Simulation summary

1. Ti₂GeO in R3̄m: HSE06 hybrid DFT lowest optical phonon at the zone centre (negative if imaginary) 83.58 cm⁻¹
2. In₂BiSbSe₄ in P2/m, -1.6% (001) biaxial strain: r2SCAN meta-GGA lowest optical phonon at the zone centre (negative if imaginary) -38.39 cm⁻¹
3. AlBN₂ in P4̄m2, +1% (001) biaxial strain: r2SCAN meta-GGA lowest optical phonon at the zone centre (negative if imaginary) 254.7 cm⁻¹, mean lattice thermal conductivity at 300 K 101.5 W/(m K), lattice thermal conductivity across the c axis at 300 K 116.4 W/(m K), lattice thermal conductivity along the c axis at 300 K 71.62 W/(m K), mean lattice thermal conductivity at 300 K with a single isotope of each element 104.4 W/(m K)
4. Ag₂HgGeS₂TeSe in P1: DFT (PBEsol) lowest optical phonon at the zone centre (negative if imaginary) 21.92 cm⁻¹
5. KIO₃ in Pmn2₁: PET-OMat-S (machine-learned potential) lowest optical phonon at the zone centre (negative if imaginary) -63.15 cm⁻¹
6. ordered Sr₁.₇₅Ca₀.₂₅N in R3m: DFT (PBEsol) lowest optical phonon at the zone centre (negative if imaginary) 89.32 cm⁻¹
7. ordered InP₀.₅As₀.₅ in C2/m: r2SCAN meta-GGA lowest optical phonon at the zone centre (negative if imaginary) 41.56 cm⁻¹, mean lattice thermal conductivity at 300 K 15.63 W/(m K), mean lattice thermal conductivity at 300 K with a single isotope of each element 15.65 W/(m K)
8. Sc₃C₂ in P3̄m1, P = 5 GPa: DFT (PBEsol) lowest optical phonon at the zone centre (negative if imaginary) 140.9 cm⁻¹
9. In4N2PAs in I-4, +1.5% biaxial strain in the (001) plane: DFT (PBEsol) lowest optical phonon at the zone centre (negative if imaginary) 69.38 cm⁻¹
10. Ag₂ZnSiO₄ in Pc: r2SCAN meta-GGA lowest optical phonon at the zone centre (negative if imaginary) 39.94 cm⁻¹
11. ordered PbSn₂Se₂.₅Te₀.₅ in P3m1: MACE-MPA-0 (machine-learned potential) lowest optical phonon at the zone centre (negative if imaginary) 25.42 cm⁻¹
12. MoZn₂Al in P4/mmm: HISS lowest optical phonon at the zone centre (negative if imaginary) 175.6 cm⁻¹
13. Zr₆CuSn in Pm3̄: PET-OMAD-S (machine-learned potential) lowest optical phonon at the zone centre (negative if imaginary) 78.90 cm⁻¹
14. C40 NbSi₂: DFT (PBEsol) lowest optical phonon at the zone centre (negative if imaginary) 141.4 cm⁻¹
15. AuCoSe₂ in P6₃/mmc, fixed AuCoS₂ cell: PET-MAD-S 1.6 (machine-learned potential) lowest optical phonon at the zone centre (negative if imaginary) -33.64 cm⁻¹
16. RbHgScF₆ in P312: r2SCAN meta-GGA lowest optical phonon at the zone centre (negative if imaginary) 41.09 cm⁻¹
17. MgHg₂Te₃ in Imm2: DFT (PBEsol) lowest optical phonon at the zone centre (negative if imaginary) 23.59 cm⁻¹
18. Ba₂CuZn in R3m, P = 1.5 GPa: SevenNet-l3i5 (machine-learned potential) lowest optical phonon at the zone centre (negative if imaginary) 50.00 cm⁻¹
19. YScAl₂N₄ in C2/m: DFT (PBEsol) lowest optical phonon at the zone centre (negative if imaginary) 187.8 cm⁻¹, mean electronic relative permittivity 8.138, long-wavelength refractive index (mean over directions) 2.853
20. CaZr₂Pd₂ in I4/mmm: PET-OMAD-S (machine-learned potential) lowest optical phonon at the zone centre (negative if imaginary) 103.7 cm⁻¹
21. SrMnNiAs₂ in I4̄m2: MACE-MPA-0 (machine-learned potential) (remark: doubtful: it relaxed to a cell whose proportions differ from the given one's by over 8%) lowest optical phonon at the zone centre (negative if imaginary) 82.37 cm⁻¹
22. MoNi in Pmma: optB88-vdW lowest optical phonon at the zone centre (negative if imaginary) 65.36 cm⁻¹
23. Mo₃TiC₄ in Cmmm: MACE-MPA-0 (machine-learned potential) lowest optical phonon at the zone centre (negative if imaginary) -103.9 cm⁻¹
24. SnTiGe2Te2 in P4mm, -1.2% uniaxial strain along [001]: DFT-LDA lowest optical phonon at the zone centre (negative if imaginary) 35.85 cm⁻¹
25. TiNb₄ in R3̄m: PET-OMAD-S (machine-learned potential) lowest optical phonon at the zone centre (negative if imaginary) 115.5 cm⁻¹
26. Ba₂SrNa in Pmmm: PET-MAD-S 1.6 (machine-learned potential) (remark: doubtful: it relaxed to a cell whose proportions differ from the given one's by over 8%) lowest optical phonon at the zone centre (negative if imaginary) 31.92 cm⁻¹
27. Ba₂BiNbO₆ in R3̄, -2% (0001) biaxial strain: DFT (PBEsol) lowest optical phonon at the zone centre (negative if imaginary) -66.38 cm⁻¹, mean electronic relative permittivity 6.029, long-wavelength refractive index (mean over directions) 2.455, birefringence (extraordinary less ordinary index) -0.007
28. Zr₂CuAs₄ in P4̄m2, +1.5% (001) biaxial strain: MACE-MPA-0 (machine-learned potential) lowest optical phonon at the zone centre (negative if imaginary) 83.75 cm⁻¹
29. ordered Ta₀.₂₅Nb₀.₇₅Mo in Pmmm: PET-OMat-S (machine-learned potential) lowest optical phonon at the zone centre (negative if imaginary) 84.08 cm⁻¹
30. SrPdH₆ in R3̄m: PET-MAD-S 1.6 (machine-learned potential) lowest optical phonon at the zone centre (negative if imaginary) 115.4 cm⁻¹
31. ZrAuGa in C2/m: SevenNet-0 (machine-learned potential) lowest optical phonon at the zone centre (negative if imaginary) 52.68 cm⁻¹
32. antifluorite Mg₂Ge: DFT-LDA lowest optical phonon at the zone centre (negative if imaginary) 222.0 cm⁻¹